DFT results

According to r2SCAN+rVV10, K2TiBr4Cl2 in I4/mmm has a unit-cell volume of 513.1 Å³ and a number of formula units Z of 2.

At the MS-B86bl level, cubic MgAuAgIn in F-43m, No. 216 shows a unit-cell volume of 297.0 Å³ and a number of atoms in the cell of 16.

According to r2SCAN+rVV10, orthorhombic Rb2SrPbSb2 in Ibam, No. 72 has a unit-cell volume of 1015 Å³ and a number of formula units Z of 4.

According to DFT-HSE06, cubic TiNi2 in Fd-3m, No. 227 has a unit-cell volume of 292.6 Å³, a number of formula units Z of 8 and a volume per atom of 12.19 Å³.

According to DFT-r2SCAN, trigonal Hf24In7Ga8B24 in P321, No. 150 has a unit-cell volume of 919.2 Å³, a number of atoms in the cell of 63 and a volume per atom of 14.59 Å³.

According to DFT-r2SCAN, trigonal Ra4CuAsS3 in P-3m1, No. 164 has a unit-cell volume (Z = 2) of 594.0 Å³.

According to MACE-MPA-0 (machine-learned potential), Pb5Si3 in Amm2 has a unit-cell volume of 527.5 Å³, a number of formula units Z of 2 and a volume per atom of 32.97 Å³.

At the DFT-r2SCAN level, Ti in Fm-3m shows a unit-cell volume of 69.39 Å³, a number of atoms in the cell of 4 and a volume per atom of 17.35 Å³.

At the DFT-HSE06 level, BaZn3Al in I4mm shows a unit-cell volume of 231.2 Å³ and a number of atoms in the cell of 10.

At the DFT-r2SCAN level, Li8GeO6 in P63cm shows a unit-cell volume (Z = 2) of 276.9 Å³.

According to DFT-PBEsol, CaNi2GeSi in P4/nmm has a unit-cell volume (10 atoms) of 153.0 Å³.

According to BEEF-vdW, monoclinic Fr2Ga2Bi2O in C2/m, No. 12 has a unit-cell volume (Z = 2) of 505.7 Å³.